Calculated properties

Na₃LaSc₂Se₆ in C2/m | r²SCAN+rVV10 shifted to the HSE06 gap | RI (λ = 589 nm, ⊥ ab plane) 2.49 | RI at 589 nm (along b) 2.72 | refractive index along the a axis at 589 nm 2.73
Rb₃PbF₇ in Cm | r²SCAN shifted to the HSE06 gap | real part of the refractive index at 589 nm with the electric field 7° off the a axis 1.47 | refractive index approximately perpendicular to (001) at a wavelength of 589 nm 1.49 | RI at 589 nm (along b) 1.49
RbCuPuS3 in Cmcm | r²SCAN+rVV10 shifted to the HSE06 gap | refractive index along the a axis at 589 nm 3.46 | RI at 589 nm (along b) 2.38 | refractive index at 589 nm for light polarized along c 3.68
C₁₃H₁₀I₂N₂O in C2/c | r²SCAN+rVV10 shifted to the HSE06 gap | n (λ = 589 nm, E at 27° to c) 1.77 | RI at 589 nm (along b) 1.89 | real part of the refractive index at 589 nm with the electric field 29° off the a axis 2.25
CsZnCrTe₃ in P2₁/m | r²SCAN+rVV10 shifted to the HSE06 gap | RI at 589 nm (along b) 2.66 | n (λ = 589 nm, E at 14° to c) 2.98 | real part of the refractive index at 589 nm with the electric field 38° off the a axis 3.34
Cs3Bi2ScS6 in C2/m | r²SCAN shifted to the HSE06 gap + spin-orbit coupling | RI (λ = 589 nm, ⊥ ab plane) 2.77 | refractive index along the a axis at 589 nm 3.35 | RI at 589 nm (along b) 3.35
Ag2BiInS4 in Pmn21 | r²SCAN+rVV10 shifted to the HSE06 gap | refractive index along the a axis at 589 nm 3.38 | RI at 589 nm (along b) 2.75 | refractive index at 589 nm for light polarized along c 2.91
PbRhTeO₆ in P-31c | r²SCAN shifted to the HSE06 gap | n⊥c (λ = 589 nm) 2.36 | refractive index at 589 nm for light polarized along c 2.41
Cu₃CoF₈ in P1 | r²SCAN+U shifted to the HSE06 gap | refractive index at 589 nm for light polarized at 10° to b 1.58 | principal refractive index at 589 nm (axis close to the bc-plane normal) 1.66 | refractive index approximately perpendicular to (001) at a wavelength of 589 nm 1.82
SrGa₁₂O₁₉ in P6₃/mmc | r²SCAN shifted to the HSE06 gap | n⊥c (λ = 589 nm) 1.92 | refractive index at 589 nm for light polarized along c 1.91
KLiTlBi in R3m | r²SCAN+rVV10 shifted to the HSE06 gap | n⊥c (λ = 589 nm) 4.77 | refractive index at 589 nm for light polarized along c 3.69
Ba₃Gd₄O₉ in R3 | r²SCAN shifted to the HSE06 gap | n⊥c (λ = 589 nm) 1.99 | refractive index at 589 nm for light polarized along c 2.01
NiSe₂O₅ in C2/c | r²SCAN+U shifted to the HSE06 gap | RI (λ = 589 nm, ⊥ ab plane) 1.88 | RI at 589 nm (along b) 2.09 | refractive index along the a axis at 589 nm 2.14
Ba₃Sc(CO₃)F₇ in Cmcm | r²SCAN shifted to the HSE06 gap | refractive index along the a axis at 589 nm 1.60 | RI at 589 nm (along b) 1.62 | refractive index at 589 nm for light polarized along c 1.54
InBrF₂ in C2/m | r²SCAN+rVV10 shifted to the HSE06 gap | real part of the refractive index at 589 nm with the electric field 40° off the a axis 1.62 | RI at 589 nm (along b) 1.76 | n (λ = 589 nm, E at 48° to c) 1.83
KMnAs2O7 in P-1 | r²SCAN+U shifted to the HSE06 gap | n (λ = 589 nm, E at 23° to c) 1.73 | real part of the refractive index at 589 nm with the electric field 39° off the a axis 1.82 | refractive index at 589 nm for light polarized at 27° to b 1.85